compound  space group  functional  result
monoclinic RhNi2Ag3O6  C2/m  r²SCAN+U  occupation n_2p per O atom 5.0; O 2p-band center vs. E_F (occupied states) -3.89 eV
orthorhombic GaAu14Cu  Amm2  DFT (r2SCAN)  occupation n_4p per Ga atom 2.5; Ga 4p-band center vs. E_F (occupied states) -4.42 eV
monoclinic Al3ScYSi2  Cm  DFT (r2SCAN)  occupation n_4d per Y atom 2.5; Y 4d-band center vs. E_F (occupied states) -2.56 eV; occupation n_3d per Sc atom 2.0; Sc 3d-band center vs. E_F (occupied states) -1.94 eV; occupation n_3p per Al atom 2.1; Al 3p-band center vs. E_F (occupied states) -3.86 eV
teepleite (Na2BO4H4Cl)  -  DFT (r2SCAN)  occupation n_1s per H atom 0.4; band center ε_1s − E_VBM of occupied H states -5.65 eV; occupation n_2p per B atom 1.1; band center ε_2p − E_VBM of occupied B states -4.97 eV; occupation n_2p per O atom 5.0; band center ε_2p − E_VBM of occupied O states -2.88 eV
tetragonal AlPdCaSi2  I-4m2  DFT (r2SCAN)  occupation n_4d per Pd atom 9.3; Pd 4d-band center vs. E_F (occupied states) -4.09 eV; occupation n_3p per Al atom 2.3; Al 3p-band center vs. E_F (occupied states) -4.74 eV; occupation n_3p per Si atom 3.3; Si 3p-band center vs. E_F (occupied states) -3.73 eV
trigonal Nd2ONCl  P3m1  DFT (r2SCAN)  occupation n_5d per Nd atom 1.6; band center ε_5d − E_VBM of occupied Nd states -2.34 eV; occupation n_2p per O atom 4.8; band center ε_2p − E_VBM of occupied O states -2.77 eV; occupation n_2p per N atom 4.0; band center ε_2p − E_VBM of occupied N states -0.67 eV
monoclinic FeHCl4  P21/m  r²SCAN+U+rVV10  occupation n_3d per Fe atom 5.9; band center ε_3d − E_VBM of occupied Fe states -5.31 eV; occupation n_1s per H atom 0.4; band center ε_1s − E_VBM of occupied H states -4.34 eV; occupation n_3p per Cl atom 5.4; band center ε_3p − E_VBM of occupied Cl states -1.50 eV
Tl2LaP2S7  C2/m  r²SCAN+rVV10  occupation n_6s per Tl atom 2.0; band center ε_6s − E_VBM of occupied Tl states -3.76 eV; occupation n_6p per Tl atom 0.8; occupation n_5d per La atom 1.7; occupation n_4f per La atom 0.2; band center ε_4f − E_VBM of occupied La states -1.29 eV
monoclinic ZrSc2  C2/m  DFT (r2SCAN)  occupation n_3d per Sc atom 1.8; Sc 3d-band center vs. E_F (occupied states) -0.94 eV; occupation n_4d per Zr atom 3.2; Zr 4d-band center vs. E_F (occupied states) -1.17 eV
tetragonal AlIn4Zr5  P4/mmm  DFT (r2SCAN)  occupation n_3p per Al atom 2.2; Al 3p-band center vs. E_F (occupied states) -2.57 eV
triclinic In2MnSeS3  P1  r²SCAN+rVV10  occupation n_3d per Mn atom 5.3; band center ε_3d − E_VBM of occupied Mn states -2.40 eV; occupation n_5s per In atom 1.0; band center ε_5s − E_VBM of occupied In states -6.37 eV; occupation n_5p per In atom 1.6; occupation n_4p per Se atom 4.6
WNi2Rh2  C2/m  DFT (r2SCAN)  occupation n_5d per W atom 4.9; W 5d-band center vs. E_F (occupied states) -3.36 eV; occupation n_3d per Ni atom 8.8; Ni 3d-band center vs. E_F (occupied states) -2.05 eV; occupation n_4d per Rh atom 8.2; Rh 4d-band center vs. E_F (occupied states) -3.24 eV
Cu3GeTe4  Pmn21  r²SCAN+rVV10  occupation n_3d per Cu atom 9.8; Cu 3d-band center vs. E_F (occupied states) -2.53 eV; occupation n_4s per Ge atom 1.5; Ge 4s-band center vs. E_F (occupied states) -9.35 eV; occupation n_4p per Ge atom 2.5; occupation n_5s per Te atom 1.8
monoclinic Sc6C2Se3S  C2/m  DFT (r2SCAN)  occupation n_3d per Sc atom 1.8; Sc 3d-band center vs. E_F (occupied states) -3.44 eV; occupation n_2p per C atom 3.5; C 2p-band center vs. E_F (occupied states) -2.61 eV; occupation n_4p per Se atom 4.8; Se 4p-band center vs. E_F (occupied states) -4.44 eV
orthorhombic AlAu4  Cmmm  DFT (r2SCAN)  occupation n_5d per Au atom 9.7; Au 5d-band center vs. E_F (occupied states) -4.62 eV; occupation n_3p per Al atom 2.5; Al 3p-band center vs. E_F (occupied states) -4.29 eV
monoclinic Sn2In2Ba3  C2/m  DFT (r2SCAN)  occupation n_5s per Sn atom 1.6; Sn 5s-band center vs. E_F (occupied states) -6.88 eV; occupation n_5p per Sn atom 3.5; Sn 5p-band center vs. E_F (occupied states) -1.51 eV
K2LiFeH6  P-3m1  DFT (r2SCAN)  occupation n_3p per K atom 6.0; band center ε_3p − E_VBM of occupied K states -14.04 eV; occupation n_3d per Fe atom 6.9; band center ε_3d − E_VBM of occupied Fe states -1.54 eV; occupation n_1s per H atom 1.4; band center ε_1s − E_VBM of occupied H states -3.16 eV
rhombohedral Mn2AsTe2  R-3m  r²SCAN+rVV10  occupation n_3d per Mn atom 5.5; Mn 3d-band center vs. E_F (occupied states) -3.34 eV; occupation n_4s per As atom 1.8; As 4s-band center vs. E_F (occupied states) -11.18 eV; occupation n_4p per As atom 4.1; As 4p-band center vs. E_F (occupied states) -3.28 eV
orthorhombic Rh3Ni2Mn  Cmmm  DFT (r2SCAN)  occupation n_3d per Mn atom 5.5; Mn 3d-band center vs. E_F (occupied states) -2.77 eV; occupation n_3d per Ni atom 8.7; Ni 3d-band center vs. E_F (occupied states) -1.95 eV; occupation n_4d per Rh atom 8.3; Rh 4d-band center vs. E_F (occupied states) -2.85 eV